DFT results

Crystal, Space group, Theory, Result
Pd₃Pt, "P6̄m2, hexagonal", DFT (r2SCAN), states at Fermi level with spin-orbit coupling 1.54 per eV per atom
Rb2LiGaAs2, Ibam, r2SCAN+rVV10, energy above hull 0.0 meV/atom; cohesive energy 2.77 eV/atom; density 4.15 g/cm³